r²SCAN+U gives Co<sub>2</sub>SiP<sub>4</sub>O<sub>14</sub> in C2/c a volume of the conventional unit cell of 1003 Å³ and a number of atoms in the cell of 84.
r²SCAN gives SrPuO5 in C2/c a volume of the conventional unit cell (28 atoms) of 481.6 Å³.
GGA-PBE gives Sc<sub>2</sub>CS in P3m1 a volume of the conventional unit cell (4 atoms) of 80.13 Å³.
HSE predicts that GeSiCSn in P3m1 has a volume of the conventional unit cell of 73.48 Å³, a number of formula units Z of 1 and a volume per atom of 18.37 Å³.
HSE predicts that PtSi<sub>2</sub> in Cmce has a volume of the conventional unit cell (Z = 8) of 367.7 Å³ and a volume per atom of 15.32 Å³.
r²SCAN gives rock-salt magnesium selenide a volume of the conventional unit cell (Z = 4) of 163.1 Å³ and a volume per atom of 20.39 Å³.
MACE-MPA-0 (machine-learned potential) gives Mg2Ir2Al in Immm a volume of the conventional unit cell (10 atoms) of 171.3 Å³ and a volume per atom of 17.13 Å³.
GGA-PBEsol gives ordered CdS<sub>0.8</sub>Se<sub>0.2</sub> in R3m a volume of the conventional unit cell (hexagonal axes) of 760.5 Å³ and a number of atoms in the cell of 30.
mBEEF predicts that Pt2Mo-type Ni<sub>2</sub>V has a volume of the conventional unit cell (Z = 2) of 66.22 Å³.
HSE gives GaSiS in P-3m1 a volume of the conventional unit cell (6 atoms) of 138.5 Å³.
r²SCAN predicts that Si<sub>3</sub>B<sub>4</sub> in P-1 has a volume of the conventional unit cell of 546.8 Å³ and a number of formula units Z of 6.
rMS-RPBEl predicts that TaBaO<sub>3</sub> in Pm-3m has a volume of the conventional unit cell of 69.63 Å³ and a number of atoms in the cell of 5.
GGA-PBEsol predicts that Au<sub>4</sub>Pt in Im-3m has a volume of the conventional unit cell (10 atoms) of 210.8 Å³.
GGA-PBEsol gives TiTaO4 in Cmc21 a volume of the conventional unit cell of 293.7 Å³ and a number of formula units Z of 4.
GGA-PBE predicts that Mg in Im-3m has a volume of the conventional unit cell of 45.77 Å³ and a number of atoms in the cell of 2.
r²SCAN gives zircon-type lanthanum orthovanadate a volume of the conventional unit cell (Z = 4) of 364.8 Å³.
GGA-PBEsol gives K3NaAg8S6 in Cm a volume of the conventional unit cell of 776.6 Å³ and a number of formula units Z of 2.
r²SCAN gives zirconium sulfocarbide MAX phase a volume of the conventional unit cell of 124.1 Å³ and a number of formula units Z of 2.
GGA-PBEsol gives CoHf<sub>5</sub> in Cmmm a volume of the conventional unit cell of 231.6 Å³ and a number of atoms in the cell of 12.
GGA-PBEsol gives PbNaCsF<sub>6</sub> in P312 a volume of the conventional unit cell (9 atoms) of 192.4 Å³.
r²SCAN gives UScK<sub>2</sub>S<sub>4</sub> in P2/m a volume of the conventional unit cell (8 atoms) of 201.0 Å³.
OFR2 predicts that D022 zirconium trialuminide has a volume of the conventional unit cell (Z = 2) of 138.0 Å³.
r²SCAN+D4 predicts that Li<sub>2</sub>KCs<sub>3</sub>P<sub>2</sub> in Pm has a volume of the conventional unit cell of 267.3 Å³, a number of formula units Z of 1 and a volume per atom of 33.41 Å³.
rev-vdW-DF2 predicts that OsY<sub>2</sub>Br<sub>2</sub> in R-3m has a volume of the conventional unit cell (hexagonal axes, Z = 3) of 408.3 Å³.